Within r2SCAN, orthorhombic LaPd2Bi [Pmmn, #59] is found to have a R(450 nm) of 37 %, a R(550 nm) of 40 %, a R(633 nm) of 49 % and a R(650 nm) of 51 %.
Within r2SCAN, ZrRuIrSn [I-4m2] is found to have a R(450 nm) of 52 %, a R(550 nm) of 49 %, a R(633 nm) of 47 % and a R(650 nm) of 47 %.
Within r2SCAN+rVV10, rhombohedral BaLaS2 [R-3m, #166] is found to have a R(450 nm) of 6 %, a R(550 nm) of 9 %, a R(633 nm) of 10 % and a R(650 nm) of 9 %.
Within r2SCAN, hexagonal ScAg4Sn [P6/mmm, #191] is found to have a R(450 nm) of 50 %, a R(550 nm) of 57 %, a R(633 nm) of 60 % and a R(650 nm) of 61 %.
monoclinic Ca2Pd3Ge2 [C2/m, #12] was studied in r2SCAN, where its R(450 nm) equals 42 %, its R(550 nm) equals 47 %, its R(633 nm) equals 54 % and its R(650 nm) equals 55 %.
orthorhombic Y2Pd3Ge4 [Cmce, #64] was studied in r2SCAN, where its R(450 nm) equals 49 %, its R(550 nm) equals 55 %, its R(633 nm) equals 59 % and its R(650 nm) equals 59 %.
WRhPt6 [I4/mmm] was studied in r2SCAN, where its R(450 nm) equals 66 %, its R(550 nm) equals 70 %, its R(633 nm) equals 71 % and its R(650 nm) equals 71 %.
Within r2SCAN, tetragonal ScZr2Pd9 [P4/mmm, #123] is found to have a R(450 nm) of 68 %, a R(550 nm) of 64 %, a R(633 nm) of 60 % and a R(650 nm) of 59 %.
rhombohedral BaIn2Sn9 [R-3m, #166] was studied in r2SCAN, where its R(450 nm) equals 76 %, its R(550 nm) equals 71 %, its R(633 nm) equals 73 % and its R(650 nm) equals 73 %.
monoclinic Ca2Ir2ZnAl3 [Cm, #8] was studied in r2SCAN, where its R(450 nm) equals 46 %, its R(550 nm) equals 53 %, its R(633 nm) equals 58 % and its R(650 nm) equals 58 %.
Within r2SCAN, hexagonal Ti2Cu3Al [P63/mmc, #194] is found to have a R(450 nm) of 55 %, a R(550 nm) of 57 %, a R(633 nm) of 58 % and a R(650 nm) of 59 %.
orthorhombic Nb6Pd5Au [Immm, #71] was studied in r2SCAN, where its R(450 nm) equals 48 %, its R(550 nm) equals 63 %, its R(633 nm) equals 70 % and its R(650 nm) equals 70 %.
ZrNi9Sn2 [P4/mmm] was studied in r2SCAN, where its R(450 nm) equals 49 %, its R(550 nm) equals 59 %, its R(633 nm) equals 65 % and its R(650 nm) equals 66 %.
hexagonal Zr3Ni2RhZn3 [P-62m, #189] was studied in r2SCAN, where its R(450 nm) equals 56 %, its R(550 nm) equals 54 %, its R(633 nm) equals 48 % and its R(650 nm) equals 46 %.
Within r2SCAN, orthorhombic CaMgInSn [Pmmm, #47] is found to have a R(450 nm) of 66 %, a R(550 nm) of 70 %, a R(633 nm) of 73 % and a R(650 nm) of 74 %.
tetragonal Mg3Rh2Cu [P4/mmm, #123] was studied in r2SCAN, where its R(450 nm) equals 57 %, its R(550 nm) equals 63 %, its R(633 nm) equals 66 % and its R(650 nm) equals 66 %.
Zr3GaC2 [P63/mmc] was studied in r2SCAN, where its R(450 nm) equals 44 %, its R(550 nm) equals 49 %, its R(633 nm) equals 48 % and its R(650 nm) equals 48 %.
orthorhombic TiIrSi [Pnma, #62] was studied in r2SCAN, where its R(450 nm) equals 48 %, its R(550 nm) equals 50 %, its R(633 nm) equals 54 % and its R(650 nm) equals 54 %.
tetragonal Cs3Au2I7 [I4/mmm, #139] was studied in r2SCAN+rVV10, where its R(450 nm) equals 11 %, its R(550 nm) equals 16 %, its R(633 nm) equals 26 % and its R(650 nm) equals 28 %.
Within r2SCAN+rVV10, trigonal In2As [P-3m1, #164] is found to have a R(450 nm) of 70 %, a R(550 nm) of 64 %, a R(633 nm) of 64 % and a R(650 nm) of 65 %.
Within r2SCAN, cubic V6RhCu [Pm-3, #200] is found to have a R(450 nm) of 60 %, a R(550 nm) of 68 %, a R(633 nm) of 68 % and a R(650 nm) of 68 %.
orthorhombic Ca2CuZn [Amm2, #38] was studied in r2SCAN, where its R(450 nm) equals 63 %, its R(550 nm) equals 67 %, its R(633 nm) equals 68 % and its R(650 nm) equals 69 %.
orthorhombic La3Pd3Cu2 [Cmcm, #63] was studied in r2SCAN, where its R(450 nm) equals 47 %, its R(550 nm) equals 45 %, its R(633 nm) equals 53 % and its R(650 nm) equals 54 %.
Within r2SCAN, orthorhombic Zr3Tc [Immm, #71] is found to have a R(450 nm) of 56 %, a R(550 nm) of 53 %, a R(633 nm) of 54 % and a R(650 nm) of 54 %.